1. rhombohedral lutetium tungsten oxide (Lu6WO12) (R-3, No. 148): r²SCAN conventional cell volume (hexagonal axes) 734.2 Å³, number of formula units Z 3
2. rhombohedral strontium thorium manganese arsenide (Sr2ThMn2As4) (R-3m, No. 166): r²SCAN conventional cell volume (hexagonal axes) 705.2 Å³, number of formula units Z 3, volume per atom 26.12 Å³
3. FeOCl-type titanium nitride bromide: optB86b-vdW conventional cell volume 109.9 Å³, number of formula units Z 2
4. Ag4Pd2InSb (Immm): HSE conventional cell volume (Z = 2) 291.7 Å³